Formula, Space group, System, Functional, Bulk modulus K [GPa]
hafnium titanium oxide HfTi2O6, #136, -, r2SCAN+rVV10, 217
ordered LiI0.5Cl0.5, #123, -, DFT-PBEsol, 26
AlTaO4, Pbcn, -, DFT-r2SCAN, 262
scandium zirconium oxide Sc4Zr3O12, #146, -, DFT-r2SCAN, 199
IrO2, P42/mnm, at 9 GPa, PET-OMAD-S (machine-learned potential), 325
Al2NP, #156, -, DFT-PBEsol, 117
TiTaCu2, Pmmm, -, DFT-r2SCAN, 163
protactinium antimonide PaSb2, #129, -, r2SCAN+rVV10, 91
Ag2YB2C, #139, -, DFT-PBEsol, 149
In4SbP3, P-43m, -, DFT-PBEsol, 58
Zn2CdSSe2, #119, -, PET-OMAD-S (machine-learned potential), 62
magnesium copper oxide MgCuO2, #11, -, MACE-MPA-0+D3(BJ) (machine-learned potential), 129
Ti-Hg compound TiHg, #129, spin polarization neglected, DFT-r2SCAN, 97
WRuCuAl5, P4/mmm, -, DFT-r2SCAN, 167
ordered HgI0.5Br1.5, #26, -, r2SCAN+rVV10, 11
Re-Pt compound Re3Pt, #194, -, DFT-PBE, 328